DFT-HSE06 predicts that V₃PaO₆ (R3) has a birefringence at 248 nm on HSE06's bands of 0.006 and a refractive index at 248 nm on HSE06's bands of 2.02.